First-principles data

r2SCAN predicts that KCuZn2S3 (P42/mmc) has a magnetic moment of 0.00 μB per formula unit.

r2SCAN gives IrLaCa₂Sr (Cmcm, #63) a total spin moment per formula unit of 0.00 μB.